With PET-OMat-S (machine-learned potential), we obtain for In₄NP₂As (P4̄m2) a cell volume of 193.0 Å³ and a number of atoms in the cell of 8.